{"formula": "Li4MgZnSiGeO8", "sg": "No. 6", "xc": "PET-OMat-S (machine-learned potential)", "unit cell volume [Å³]": 172.9, "number of formula units Z": 1}